Simulation summary

crystal & symmetry & functional & result \\
\hline
BaCdO2 & P3_121 & PET-OMat-S (machine-learned potential) & elastic constant C44 15.71 GPa; Poisson's ratio (Hill average) 0.388; longitudinal speed of sound in a polycrystal 3.973 km/s; transverse speed of sound in a polycrystal 1.699 km/s; elastic Debye temperature 208.7 K \\
C20H12CuN2O4 & C2/c & r²SCAN+rVV10 & electron mass within layers 9.6 m_e; electron density of states mass 5.1 m_e; effective density of conduction states at 300 K 2.9e+20 per cm³; distance to the next conduction band of its spin 0.00 eV; distance to the conduction bottom of the other spin 0.28 eV; hole density of states mass 11 m_e \\